Calculated properties

| Crystal | Symmetry | Functional | Result |
|---|---|---|---|
| Mg14CoFeO16 | P4/mmm | r²SCAN+U | gap slope with pressure -7.1 meV/GPa; calculated gap slope with log volume 1.21 eV; log moment slope with log volume 0.04; hydrostatic bulk modulus 169 GPa |
| BaAg2GeS4 | I-42m | DFT (r2SCAN) | gap slope with pressure -9.7 meV/GPa; calculated gap slope with log volume 0.47 eV; calculated least direct gap slope with log volume 3.30 eV; hydrostatic bulk modulus 48.3 GPa |
| CuInTeS | I212121 | r²SCAN+rVV10 | gap slope with pressure 38.4 meV/GPa; calculated gap slope with log volume -2.39 eV; calculated least direct gap slope with log volume -2.39 eV; hydrostatic bulk modulus 62.2 GPa |
| ScInSnF6 | P3m1 | r²SCAN+rVV10 | gap slope with pressure -222 meV/GPa; calculated gap slope with log volume 3.75 eV; calculated least direct gap slope with log volume 2.51 eV; hydrostatic bulk modulus 16.9 GPa |
| Ba3In2O5Te | P4/mmm | DFT (r2SCAN) | gap slope with pressure 101 meV/GPa; calculated gap slope with log volume -7.23 eV; calculated least direct gap slope with log volume -7.23 eV; hydrostatic bulk modulus 71.8 GPa |
| Sr3TeO6 | R-3 | DFT (r2SCAN) | gap slope with pressure 76.9 meV/GPa; calculated gap slope with log volume -8.11 eV; calculated least direct gap slope with log volume -8.68 eV; hydrostatic bulk modulus 105 GPa |
| Lu2Si2O7 | P43212 | DFT (r2SCAN) | gap slope with pressure 33.8 meV/GPa; calculated gap slope with log volume -5.78 eV; calculated least direct gap slope with log volume -5.88 eV; hydrostatic bulk modulus 171 GPa |
| C10H10O2S2 | C2/c | r²SCAN+rVV10 | gap slope with pressure -163 meV/GPa; calculated gap slope with log volume 1.88 eV; calculated least direct gap slope with log volume 1.82 eV; hydrostatic bulk modulus 11.5 GPa |
| C18H22N4O8 | P-1 | r²SCAN+rVV10 | gap slope with pressure -45.3 meV/GPa; calculated gap slope with log volume 0.63 eV; calculated least direct gap slope with log volume 0.59 eV; hydrostatic bulk modulus 14.0 GPa |
| NH4LiBeF4 | Pna21 | DFT (r2SCAN) | gap slope with pressure 142 meV/GPa; calculated gap slope with log volume -5.12 eV; calculated least direct gap slope with log volume -5.12 eV; hydrostatic bulk modulus 36.0 GPa |
| Sr5NbN5 | Pbcm | DFT (r2SCAN) | gap slope with pressure 9.7 meV/GPa; calculated gap slope with log volume -0.76 eV; calculated least direct gap slope with log volume -0.83 eV; hydrostatic bulk modulus 78.4 GPa |
| C4H8Br2CuN2O4 | C2/c | r²SCAN+rVV10 | gap slope with pressure -14.1 meV/GPa; calculated gap slope with log volume 0.31 eV; calculated least direct gap slope with log volume 0.30 eV; log moment slope with log volume 0.10; hydrostatic bulk modulus 21.9 GPa |
| RbYSe4 | P4/nbm | r²SCAN+rVV10 | gap slope with pressure -13.0 meV/GPa; calculated gap slope with log volume 0.50 eV; calculated least direct gap slope with log volume 0.95 eV; hydrostatic bulk modulus 38.7 GPa |
| alpha-CsHF2 | - | DFT (r2SCAN) | gap slope with pressure 72.3 meV/GPa; calculated gap slope with log volume -1.66 eV; calculated least direct gap slope with log volume -1.66 eV; hydrostatic bulk modulus 23.0 GPa |
| Ba2CuScO4 | P4/mmm | DFT (r2SCAN) | gap slope with pressure 12.1 meV/GPa; calculated gap slope with log volume -1.17 eV; calculated least direct gap slope with log volume -1.46 eV; hydrostatic bulk modulus 97.1 GPa |
| BaAu2GeSe4 | I222 | r²SCAN+rVV10 | gap slope with pressure -170 meV/GPa; calculated gap slope with log volume 5.53 eV; calculated least direct gap slope with log volume 5.53 eV; hydrostatic bulk modulus 32.5 GPa |